Formula & Symmetry & Theory & Density of states at the Fermi energy [per eV per atom] \\
\hline
Ca5Au2Sb & I4/mcm & r²SCAN & 0.48 \\
Nb11Ru & Immm & r²SCAN & 1.05 \\
Y6Pd2Si & P-62m & r²SCAN & 0.51 \\
ScCo3Zn9 & C2/m & r²SCAN & 0.45 \\
Mg8NiZn2 & C2/m & r²SCAN & 0.32 \\
TiTa14Ru & Cmmm & r²SCAN & 1.09 \\
Ni3Al2 & P6_3/mmc & r²SCAN & 0.23 \\
EuYb2SbBr3 & P4/mmm & r2SCAN+rVV10 & 0.093 \\
La4FeAu & C2/c & r²SCAN & 0.89 \\
Ni3Ge & Pmmn & r²SCAN & 0.57 \\
LaNb2Ru2 & I4/mmm & r²SCAN & 0.77 \\
HfPt5Zn4 & P4/mmm & r²SCAN & 0.39 \\
BiScOsO6 & P-31c & r²SCAN & 0.39 \\
Hf6Zr2Mn & P-62m & r²SCAN & 0.78 \\
Y2Ru2Zn & C2/c & r²SCAN & 0.62 \\
SrV2SbO8 & C2/m & r2SCAN+U & 0.22 \\
Ca2GaBiAs & P21/m & r2SCAN+rVV10 & 0.41 \\
YAg6In6 & Immm & r²SCAN & 0.29 \\
CaHfNi10 & Pmmm & r²SCAN & 0.75 \\
Mg2Hf3Pt3 & P6_3/mcm & r²SCAN & 0.54 \\
Ni4CuGa3 & P4/mmm & r²SCAN & 0.57 \\
Cu4NiSe4 & I-42m & r²SCAN & 0.59 \\
V6NiIr5 & P2/m & r²SCAN & 0.78 \\
ZnCrIrO6 & P4_2nm & r²SCAN & 0.12 \\
PtCuZn & Imm2 & r²SCAN & 0.29 \\
hafnium disilicide (HfSi2) & Fddd & r²SCAN & 0.29 \\
Pt2Ga2Al & P-3m1 & r²SCAN & 0.18 \\
Ag14ZnSn & Amm2 & r²SCAN & 0.29 \\
LiPa9O20 & P-1 & r²SCAN & 0.37 \\
Ca2NiZn3Ge4 & P-4m2 & r²SCAN & 0.38 \\
ordered Ba1.5Ca0.5Ag & C2/m & r²SCAN & 0.83 \\
Ti6Rh5Ge & Immm & r²SCAN & 0.74 \\